Simulation summary

## Ti₃Si₂ (space group P4/mbm, no. 127)
DFT-r2SCAN results
volume: 15.1 Å^3/atom

## Ti₅Ta₂FeCo₂ (space group P4/mbm, no. 127)
DFT-r2SCAN results
volume: 15.1 Å^3/atom

## ordered Hf₀.₅Zr₀.₅O₂ (space group Pc, no. 7), La_Hf–F_O, an ordered alloy
DFT-r2SCAN results
(0/+) CTL above the VBM: 0.02 eV
(-/0) CTL above the VBM: 4.43 eV
(2-/-) CTL above the VBM: 4.44 eV

## BaZnAg₃ (space group I4mm, no. 107)
DFT-HSE06 results
calculated band gap: 0.00 eV

## Y₂Pt₃InAl₄ (space group P4̄m2, no. 115)
DFT-r2SCAN results
incompressibility: 121 GPa

## VMoSe₃Te (space group P3m1, no. 156)
rVV10 results
lowest zone-center optical phonon frequency (negative if imaginary): 23.36 cm⁻¹

## Ca₂GeO₄ (space group Ama2, no. 40)
DFT-r2SCAN results
remark: doubtful: the result may have an error that comes from the set-up or the analysis
mean first-shell distance ⟨R⟩ for the Ca site: 2.434 Å

## Pd₅PbAs (space group P4/mmm, no. 123), -2.4% biaxial strain in the (001) plane
HSEsol results
calculated band gap: 0.00 eV

## RuC₄O₄ (space group Ibam, no. 72), V_C, site 8j at 0.26 0.94 0, in the growth that favours it most
r2SCAN+rVV10 with HSE06 band edges results
energy of formation for net charge +2 with the electron chemical potential at the VBM: 2.32 eV
energy of formation for net charge +1 with the electron chemical potential at the VBM: 1.53 eV
energy of formation for net charge 0 with the electron chemical potential at the VBM: 1.37 eV
energy of formation for net charge -1 with the electron chemical potential at the VBM: 2.54 eV
energy of formation for net charge -2 with the electron chemical potential at the VBM: 4.48 eV

## GaSb (space group F4̄3m, no. 216), Inᵢ migration, zinc-blende, singly positive
DFT-HSE06 results
migration barrier for 3D percolation: 1.49 eV

## paratellurite (TeO₂)
DFT-r2SCAN results
remark: signs depend on the cell's orientation
ionic part of the EO coefficient r41: -0.51 pm/V

## C₁₁H₁₂O₅ (space group P1̄, no. 2)
r2SCAN+rVV10 results
E_form: -0.36 eV/atom

## NaY₃SiS₇ (space group P6₃, no. 173)
PBEsol, at the ground state's structure results
predicted Ce³⁺ 5d level position below the host CBM: 0.35 eV

## Heusler NdAg₂In
DFT-r2SCAN results
Nd RMS displacement per axis at 0 K: 0.038 Å
Ag RMS displacement per axis at 0 K: 0.049 Å
In RMS displacement per axis at 0 K: 0.041 Å

## Mg₂PdBi (space group Pmma, no. 51)
DFT-r2SCAN results
ε″ (interband, 3 eV): 10
ε″ (interband, 5 eV): 4.0

## SrVO2(PO4) (space group P21/c)
DFT-r2SCAN results
remark: without LO-TO splitting
highest Γ-point phonon frequency: 1143 cm⁻¹

## SrNiPdGeSi (space group Pma2, no. 28)
DFT-r2SCAN results
E_form: -0.62 eV/atom

## 1L-cadmium iodide/1L-HfSSe
r2SCAN+rVV10 with HSE06 band edges results
remark: this method failed a lab check: barrier for holes
valence band offset ΔEv (positive if lower in the top layer): 0.481 eV

## ThSiO4 (space group I41/amd)
DFT-r2SCAN results
maximum phonon frequency: 1038 cm⁻¹
highest zone-centre LO frequency: 1038 cm⁻¹
mean vibrational frequency: 428 cm⁻¹
ΘD from the first moment of the phonon DOS: 821 K
largest frequency gap in the phonon band structure: 187 cm⁻¹
phonon zero-point energy EZP: 79.6 meV per atom

## ZrPt₇Si₂ (space group I4/mmm, no. 139)
DFT-r2SCAN results
intensity reflection coefficient at 450 nm: 54 %
intensity reflection coefficient at 550 nm: 59 %
intensity reflection coefficient at 633 nm: 56 %
intensity reflection coefficient at 650 nm: 55 %

## LaCuS₂ (space group P2₁/c, no. 14), holes
r2SCAN + SOC results
Seebeck coefficient at 300 K and a carrier concentration of 1e+18 cm⁻³: 468 uV/K
Seebeck coefficient at 300 K and a carrier concentration of 1e+19 cm⁻³: 273 uV/K
Seebeck coefficient at 300 K and a carrier concentration of 1e+20 cm⁻³: 106 uV/K
Seebeck coefficient at 300 K and a carrier concentration of 1e+21 cm⁻³: 53 uV/K

## BaSrAgIn (space group Amm2, no. 38)
DFT-r2SCAN results
ε″ (interband, 0.5 eV): 50
ε″ (interband, 0.75 eV): 31
ε″ (interband, 1 eV): 23
ε″ (interband, 1.25 eV): 17
ε″ (interband, 1.5 eV): 16
ε″ (interband, 2 eV): 9.5

## LiSrGaP₂ (space group C2/m, no. 12)
DFT-r2SCAN results
effective mass of electrons along the crystallographic b axis: 0.13 m0
electron effective mass at 6° from the c axis: 2.1 m0
conduction-band effective mass 6° off the bc-plane normal: 3.3 m0

## SrTiO₃ (space group R3̄c, no. 167)
DFT-r2SCAN results
Ti–O nearest-neighbor distance: 1.96 Å
Sr–O nearest-neighbor distance: 2.66 Å

## LiYHfS₄ (space group Imma, no. 74)
DFT-r2SCAN results
electron effective mass me* along the a direction: 0.32 m0
effective mass of electrons along the crystallographic b axis: 0.63 m0
electron mass parallel to the c-axis: 1.2 m0

## V₅Mn₆Al (space group Immm, no. 71)
DFT-r2SCAN results
E_form: -0.28 eV/atom

## orthorhombic BeSiN₂
DFT-HSE06 results
magnetization M: 0.00 μB/atom

## Ag₂AlBS₄ (space group I4̄, no. 82), V_B
r2SCAN with HSE06 band edges results
remark: further charges may be stable
(3-/2-) CTL above the VBM: 1.78 eV
(3-/2-) CTL below the CBM: 1.45 eV

## Ti5GaAs2 (space group I4/mcm)
DFT-r2SCAN results
Drude plasma energy ħΩ_p: 2.45 eV
rms band velocity at the Fermi level: 2.71 ×10⁵ m/s
resistivity–mean free path product (ρλ): 23.8 ×10⁻¹⁶ Ω m²
minimum plasma energy ħω_p: 1.46 eV
maximum Drude plasma frequency: 3.71 eV
product of resistivity and electron mean free path along the most favourable axis: 11.1 ×10⁻¹⁶ Ω m²

## Na₂Cd₂F₇ (space group Cmmm, no. 65)
DFT-r2SCAN results
worst-axis ρ0λ: 61.5 ×10⁻¹⁶ Ω m²
charge-current spin polarization Pj: -100 %

## Na₂GeS₃ (space group P2₁/c, no. 14)
r2SCAN+rVV10 results
κL along a at 300 K (BTE, r2SCAN): 1.16 W/m-K
b-axis lattice thermal conductivity at 300 K from the Boltzmann transport equation with r2SCAN: 0.84 W/m-K
phonon thermal conductivity along the c axis at 300 K from r2SCAN Boltzmann transport calculations: 1.45 W/m-K
phonon mean-free-path at a normalised accumulated thermal conductivity of 0.5 at 300 K (Peierls–Boltzmann equation, r²SCAN): 13.9 nm
Tr(κL)/3 of the isotopically pure material at 300 K (BTE, r2SCAN functional): 1.16 W/m-K
r2SCAN BTE 4ph share of heat-carrying phonon scattering at T = 300 K: 12.4 %

## TaWMo (space group I4mm, no. 107)
DFT-r2SCAN results
11 component of the elastic stiffness tensor in Voigt notation: 469 GPa
12 component of the elastic stiffness tensor in Voigt notation: 167 GPa
13 component of the elastic stiffness tensor in Voigt notation: 172 GPa
33 component of the elastic stiffness tensor in Voigt notation: 446 GPa
44 component of the elastic stiffness tensor in Voigt notation: 114 GPa
66 component of the elastic stiffness tensor in Voigt notation: 109 GPa